Tl2ZnI4 (thallium zinc iodide) (P21) | PET-OMat-S (machine-learned potential) | volume of the conventional unit cell (Z = 2): 606.8 Å³
Zr3N4 (zirconium nitride) (R-3m) | HSE06 | volume of the conventional unit cell (hexagonal axes, 21 atoms): 288.5 Å³
FeHf(BO3)2 (R-3) | PBE | unit cell volume (hexagonal axes, 30 atoms): 308.7 Å³
KTl2InCl4 (potassium thallium indium chloride) (Fmm2) | r2SCAN+rVV10 | conventional cell volume (32 atoms): 869.4 Å³ | volume per atom: 27.17 Å³
intermetallic W2Mo8Cr (C2/m) | r²SCAN | unit cell volume: 338.4 Å³ | number of formula units Z: 2
Mg25SnSe27 (I4mm) | r2SCAN+rVV10 | unit-cell volume (Z = 2): 2203 Å³
BeTaTe (Cmcm) | r²SCAN | cell volume V (12 atoms): 233.2 Å³
In7GaP5Sb3 (R3m) | MACE-MPA-0+D3(BJ) (machine-learned potential) | unit cell volume (hexagonal axes, 48 atoms): 1356 Å³
KNaTiF6 (potassium sodium titanium fluoride) (P312) | PBEsol | volume of the unit cell: 149.4 Å³ | number of formula units Z: 1 | volume per atom: 16.60 Å³
ZrTiSe4 (zirconium titanium selenide) (I-4m2) | PBE | volume of the unit cell (12 atoms): 305.1 Å³ | volume per atom: 25.42 Å³
intermetallic Cu3Zn (P4/mmm) | LDA | conventional cell volume (Z = 1): 45.62 Å³
Hf6AlP2 (hafnium aluminum phosphide) (P-62m) | r²SCAN | volume of the unit cell: 167.8 Å³ | number of formula units Z: 1
wurtzite GaP (P63mc) | PBEsol | unit cell volume (Z = 2): 80.25 Å³ | volume per atom: 20.06 Å³
intermetallic Ca2Pd2Ga (C2/c) | PET-MAD-S 1.6 (machine-learned potential) | volume of the unit cell: 427.3 Å³ | number of formula units Z: 4
intermetallic LiTi2Zn2Al (P4/mmm) | r²SCAN | conventional cell volume: 90.96 Å³ | number of formula units Z: 1
InGaAlBP4 (I-4) | rev-vdW-DF2 | unit cell volume: 309.5 Å³ | number of atoms in the cell: 16